| compound | symmetry | theory | result | expt. |
|---|---|---|---|---|
| ZrMnAs | F-43m | r²SCAN | density 6.71 g/cm³; energy above competing phases 554 meV/atom; cohesive energy 4.26 eV/atom; states at Fermi level 0.86 per eV per atom | - |
| KLi2CuS2 | I4mm | r2SCAN+rVV10 | density 2.40 g/cm³; energy above competing phases 65 meV/atom; cohesive energy 3.53 eV/atom | - |
| SnSi5 | I-4m2 | PBEsol | density 4.138 g/cm³; mean distance to the nearest neighbour 2.483 Å; lattice constant a 4.852 Å; lattice constant c 8.833 Å; mean distance from Sn to its 6 nearest neighbours 2.800 Å; mean distance from Si to its 6 nearest neighbours 2.663 Å | - |
| Cs2AgAuCl6 | P21 | r2SCAN+rVV10 | density 4.30 g/cm³; energy above competing phases 82 meV/atom; cohesive energy 2.94 eV/atom | - |
| rock-salt thallium monobromide | - | r²SCAN | density 6.32 g/cm³; cohesive energy 2.68 eV/atom | TlBr (Pm-3m): density 7.5 g/cm³ (298 K), cohesive energy 2.4 eV per atom |
| niobium oxydibromide (NbOBr2) | C2 | vdW-DF3-opt2 | density 4.92 g/cm³; energy above competing phases -38 meV/atom | - |
| BeUO4 | I41/amd | r²SCAN | density 7.89 g/cm³; energy above competing phases 62 meV/atom; cohesive energy 6.53 eV/atom | - |
| lithium borofluoride (LiBF4) | C2221 | r²SCAN | density 2.01 g/cm³; energy above competing phases 11 meV/atom | LiBF4 (P3121): density 1.967 g/cm³ |